With r2SCAN, we obtain for hexagonal ScAg2Ga (P63/mmc) a volume-specific absorption cross-section σ_abs/V of a small sphere in H₂O (400–700 nm) of 16 μm²/μm³ and a volume-specific absorption cross-section σ_abs/V of a small sphere in H₂O (700–1350 nm) of 7.7 μm²/μm³.
With r2SCAN+U, we obtain for monoclinic Sm3Ti3O8Se2 (P21/m) (remark: 4f levels left out) an energy above the convex hull of 0.0 meV atom⁻¹, a density of 6.12 g/cm3 and a net magnetisation without the 4f contribution of 0.00 μB per formula unit.
With r2SCAN and r2SCAN+rVV10, we obtain for Ba5SrS6 (C2/m) a high-frequency dielectric constant of 4.40, an ionic contribution to the dielectric constant of 8.01, a RI of 2.10, a birefringence Δn of 0.001, a sub-gap reflectivity R of 0.126 and an electronic polarizability volume of 48.3 Å³ per formula unit.
With r2SCAN, we obtain for tetragonal AuGaSe2 (I-42m) a one-third of the trace of the high-frequency dielectric tensor of 7.049 and a mean long-wavelength refractive index of 2.655.
With r2SCAN+rVV10 with HSE06 band edges, we obtain for the V_{Al} defect in tetragonal AgCd2AlTe4 (I-42m) a transition level ε(0/-1) measured from the VBM of 0.68 eV, a transition level ε(0/-1) measured down from the CBM of 1.15 eV, a transition level ε(-2/-3) measured from the VBM of 1.32 eV and a transition level ε(-2/-3) measured down from the CBM of 0.50 eV.
With HSE06, we obtain for the (10-10) surface of LaRu2NiGa4 (R-3m) (6.0 Å film) a work function Φ of 3.87 eV.
With r2SCAN+rVV10, we obtain for monoclinic Sc4As2S3 (C2/m) a magnetic moment per atom of 0.00 Bohr magnetons per atom.
Calculations on monoclinic NaPbB5O9 (P21/c) with r2SCAN yield an oxygen 2p occupation number per atom of 4.9 and a mean energy of the filled oxygen 2p states measured from the valence band edge of -3.14 eV.
With MS-PBEl, we obtain for hexagonal Mn2CrB6 (P6/mmm) (remark: doubtful: it includes the strain energy of another functional's geometry) an E_f of -0.27 eV atom⁻¹.
With r2SCAN, we obtain for a random substitutional alloy of Mo0.125W0.875O3 (P21/c) an E_f of -2.28 eV atom⁻¹.
Calculations on Cu2ZnSiSe2S2 (Fmm2) with r2SCAN with spin–orbit coupling yield an intrinsic thermopower at 900 K of -442 μV/K.
With r2SCAN, we obtain for eta-AuSn4 (Ccce) a real part ε_1 of the complex permittivity for 633 nm light of -23 and an imaginary permittivity ε″ at 633 nm of 39.
With HSE06+D3, we obtain for orthorhombic KNb3O8 (Cmcm) (remark: without LO-TO splitting) a highest optical phonon frequency at Γ of 1037 1/cm.
Calculations on monoclinic CaOsBr6 (C2/m) with r2SCAN+rVV10 yield an electron effective mass at 3° from the c axis of 6.2 m_e and an electron eff. mass (3° off the (100) normal) of 11 m_e.
With MACE-MPA-0 (machine-learned potential), we obtain for trigonal ordered HfTa0.5Nb0.5N2 (P3m1) a C44 of 156.9 GPa, a ν_H of 0.273, a longitudinal wave velocity of the polycrystalline aggregate of 6.474 km s⁻¹, a polycrystalline shear wave velocity of 3.615 km s⁻¹ and a Debye temperature (elastic) of 536.1 K.
With r2SCAN+U+rVV10, we obtain for monoclinic NH4CuPO4·H2O (P21/c) an E_f of -1.26 eV atom⁻¹.
With r2SCAN, we obtain for monoclinic ZrTa2W3 (P2/m) an E_f of 0.07 eV atom⁻¹.
Calculations on niggliite (PtSn) with r2SCAN yield a B_0 of 146 GPa.
With r2SCAN+rVV10 with HSE06 band edges, we obtain for the As_{Se} defect in rhombohedral Bi2Se3 (6c site (0, 0, 0.21), most favorable growth conditions for this defect) (remark: further charges may be stable) a formation energy (E_F = E_g/2) of 0.56 eV.
Calculations on tetragonal VWMoPd (I4mm) with HSE06 yield a calculated VBM–CBM gap of 0.00 eV.
With HISS+SOC, we obtain for an atomically thin sheet of monoclinic Hf2ZrNbS8 (Pm) (2L) an average DOS within approximately ±0.2 eV of the Fermi level of 0.220 states/eV per atom.
Calculations on a neutral Ca-on-La antisite in Ca2LaFeO6 (R-3) (40-atom cell, from the pure elements) with r2SCAN (remark: not the ground state) yield a formation enthalpy of 2.99 eV.
Calculations on tetragonal K2Ag2TiS4 (P42/mcm) with r2SCAN+rVV10 yield an electron effective mass in the ab plane of 1.5 m_e and an electron effective mass along c of 1.1 m_e.
With LDA, we obtain for orthorhombic K2MgH3F (Immm) ((001) in-plane biaxial strain of +1%) a strain energy E_s of 0.560 meV atom⁻¹ and an average in-plane stress (tensile positive) of 0.804 GPa.
Calculations on tetragonal ordered Ge0.2Si0.8C (I-4) with GFN1-xTB (tight binding) yield a lowest q = 0 optical phonon frequency ν_opt (minus sign if imaginary) of 237.7 1/cm.
With r2SCAN with spin–orbit coupling, we obtain for negative charge carriers (e⁻) in rhombohedral Rb5InPb8 (R-3m) (remark: The undoped crystal's own electrons and holes change the coefficient by 10 μV/K or more up to 10¹⁹ per cm³ at 600 K and up to 10²⁰ at 900 K, and the second set's often at heavier doping and lower temperature too. Those values hang on the gap, and on giving electrons and holes the same relaxation time. r2SCAN usually makes a gap too narrow. HSE06 gives these bands a gap of 0.50 eV) a maximum S²σ/τ at 300 K of 20 ×10¹⁰ W/(m K² s), a maximum S²σ/τ at 600 K of 33 ×10¹⁰ W/(m K² s) and a maximum S²σ/τ at 900 K of 37 ×10¹⁰ W/(m K² s).
With r2SCAN, we obtain for tetragonal TaW4Ir5 (P4/mmm) an average DOS within approximately ±0.4 eV of the Fermi level of 0.492 states/eV per atom.
Calculations on CaIr2Al7 (I4/mmm) with PBEsol yield a C33 of 149.5 GPa, a C44 of 55.34 GPa, a ν_H of 0.281, a longitudinal wave velocity of the polycrystalline aggregate of 5.380 km s⁻¹, a polycrystalline shear wave velocity of 2.971 km s⁻¹ and a Debye temperature (elastic) of 378.3 K.
Calculations on Co2MnSi(111) with a fcc Co(111) overlayer with r2SCAN+rVV10 yield an ideal work of separation of 4.41 J m-2, a minimum atom–atom distance between film and substrate of 2.18 angstrom and a CPD of 1.01 eV.
Calculations on trigonal Cs3Ca2SnCl9 (P-3m1) with r2SCAN+rVV10 yield an electron effective mass m_n* (density of states) of 0.98 m_e, an effective density of states for electrons at T = 300 K of 2.4e+19 per cm³, an energy separation to the next conduction band of 0.12 eV, a valence-band hole effective mass of 6.5 m_e, a hole DOS effective mass of 11 m_e and an effective valence band density of states (300 K) of 8.8e+20 per cm³.
With r2SCAN with spin–orbit coupling, we obtain for negative charge carriers (e⁻) in rhombohedral MgTiF6 (R-3) (remark: The electrons are so heavy that they may hop rather than move in bands, which the calculation assumes) a maximum S²σ/τ at 300 K of 7.6 ×10¹⁰ W/(m K² s), a maximum S²σ/τ at 600 K of 5.3 ×10¹⁰ W/(m K² s) and a maximum S²σ/τ at 900 K of 3.9 ×10¹⁰ W/(m K² s).
Calculations on orthorhombic Ag2GeTe2Se (Cmc21) with HSE06 with spin–orbit coupling yield an undoped a-axis Seebeck coefficient at 300 K of -681 μV/K, an undoped a-axis Seebeck coefficient at 600 K of -341 μV/K, an undoped a-axis Seebeck coefficient at 900 K of -221 μV/K, a Seebeck coefficient S_b of the undoped material at 300 K of -648 μV/K, a Seebeck coefficient S_b of the undoped material at 600 K of -294 μV/K and a Seebeck coefficient S_b of the undoped material at 900 K of -165 μV/K.